Computed values

Calculations on electrons in Na2Pt(OH)6 (P-3) with HSE06 with spin–orbit coupling yield a largest ratio of power factor to scattering time at 300 K of 17 ×10¹⁰ W/(m K² s), a largest ratio of power factor to scattering time at 600 K of 36 ×10¹⁰ W/(m K² s) and a largest ratio of power factor to scattering time at 900 K of 52 ×10¹⁰ W/(m K² s).

With LDA, we obtain for MnRh2Ga (Fm-3m) (spins parallel) a total magnetic moment per atom of 1.03 μ_B/atom.

Calculations on an aluminum monovacancy in chalcopyrite silver aluminum ditelluride with r2SCAN+rVV10 with HSE06 band edges yield a number of unpaired electrons in the 0 charge state of 1, a number of unpaired electrons in the -1 charge state of 2, a number of unpaired electrons in the -2 charge state of 1 and a number of unpaired electrons in the -3 charge state of 0.00.

With r2SCAN, we obtain for Y4PTeS2 (P2/m) a T_lum (film thickness 10 nm) of 64 %, an energy width ΔE of the hyperbolic window of 0.35 eV and an average interband ε₂ between 800 and 2500 nm of 15.